r2SCAN predicts that CaO2 (I4/mmm) has an energy above the hull (EAH) of 80 meV per atom, a cohesive energy (E_coh) of 4.67 eV atom⁻¹ and a crystal density of 3.33 g/cm3. In the lab, it shows a density of 3.23 g/cm³. r2SCAN+rVV10 predicts that AuGaSe2 (Cc) has a first-order pressure coefficient of the electronic gap of -92.8 meV/GPa, a theoretical band-gap deformation potential dE_g/d ln V of 3.00 eV, a theoretical direct-gap volume deformation potential a_V of 2.87 eV and a bulk modulus of elasticity of 32.3 GPa. r2SCAN+rVV10 predicts that NpBr3 (neptunium tribromide) (Cmcm, orthorhombic) has a net magnetization of 0.00 Bohr magnetons per atom. r2SCAN+U gives RaCrF6 (C2/m, monoclinic) an energy above the hull (EAH) of 0.0 meV per atom, a crystal density of 5.53 g/cm3 and a formation enthalpy with spin-orbit coupling of -3.324 eV atom⁻¹. r2SCAN predicts that La6AgAl2 (Immm, orthorhombic) has a N_5d(E_F) of La in states/(eV·La atom) of 1.09, a N_4f(E_F) of La in states/(eV·La atom) of 0.10, a N_4d(E_F) of Ag in states/(eV·Ag atom) of 0.095 and a N_3p(E_F) of Al in states/(eV·Al atom) of 0.52. r2SCAN+rVV10 with HSE06 band edges predicts that an O dopant on a S site in tungstenite (tungsten disulfide) (P63/mmc, hexagonal) (in the growth that favours it most) has a formation energy (charge 0, Fermi level at VBM) of 0.45 eV. LDA predicts that In2BSbAs2 (Imm2, orthorhombic) (+0.5% uniaxial strain along [100]) has a N(E) within ~0.2 eV of E_F of 0.120 states/eV per atom. r2SCAN gives PtCu5Au2 (I4/mmm, tetragonal) a CIELAB lightness of 83, a CIE a* of 1, a CIE 1976 b* coordinate of 6 and a chroma C* of 6. HSE06+D3(BJ) predicts that In4Se5S (Cm, monoclinic) (-2.4% uniaxial strain along [010]) has a theoretical bandgap energy of 1.14 eV. r2SCAN with HSE06 band edges gives the Bi vacancy in AgBi4F13 (I-4, tetragonal) (remark: further charges may be stable) an ε(3-/2-) − E_v of 1.85 eV and an E_c − ε(3-/2-) of 3.82 eV. r2SCAN+rVV10 gives NiPtBi (P-3m1, trigonal) an elastic stiffness constant C11 of 144 GPa, an elastic stiffness constant C12 of 55.6 GPa, an elastic stiffness constant C13 of 43.7 GPa, an elastic stiffness constant C33 of 74.4 GPa, an elastic stiffness constant C44 of 20.0 GPa and an elastic stiffness constant C14 of 9.5 GPa. a learned potential predicts that amorphous La2O3-SiO2-TiO2 (molar ratio 37.9:49.7:12.4) has a density (d) of 4.886 g/cm3, an atomic number density of 67.719 atoms/nm³ and an average cation coordination number of 6.013.